First-principles data

| crystal | space group | case | method | remark | result | measured |
|---|---|---|---|---|---|---|
| rhombohedral CaCdC2O6 | R-3, No. 148 | with the lattice vectors of CaMgC2O6 | G0W0+BSE | - | binding energy of the lowest direct exciton 2.392 eV; energy of the lowest bright exciton 6.518 eV; refractive index at 589 nm with excitons 1.786 | - |
| thortveitite (Sc2Si2O7) | - | - | HSE06+BSE | - | binding energy of the lowest direct exciton 1.132 eV; refractive index at 589 nm with excitons 1.910 | refractive index = 1.803 (at 589 nm, greatest principal value) |
| gamma-glycine (C2H5NO2) | - | - | HSE06+BSE | - | binding energy of the lowest direct exciton 3.398 eV; energy of the lowest bright exciton 5.940 eV; refractive index at 589 nm with excitons 1.662 | - |
| rhombohedral CsLaTeSe | R3m, No. 160 | - | HSE06+BSE | doubtful | binding energy of the lowest direct exciton 0.455 eV; energy of the lowest bright exciton 2.397 eV | - |
| zircon-type ScVO4 | - | - | HSE06+BSE | - | binding energy of the lowest direct exciton 0.782 eV; refractive index at 589 nm with excitons 2.262 | - |
| monoclinic C2H12Ga2N2 | P2_1/c, No. 14 | - | HSE06+BSE | - | binding energy of the lowest direct exciton 1.295 eV; energy of the lowest bright exciton 4.915 eV; refractive index at 589 nm with excitons 1.836 | - |
| schiavinatoite (BNbO4) | - | - | HSE06+BSE | - | binding energy of the lowest direct exciton 0.407 eV; energy of the lowest bright exciton 3.893 eV; refractive index at 589 nm with excitons 2.448 | - |
| hexagonal SnZnSeTe | P6_3mc, No. 186 | sheet, 1L | HSE06+BSE | - | binding energy of the lowest direct exciton 0.449 eV; energy of the lowest bright exciton 1.825 eV | - |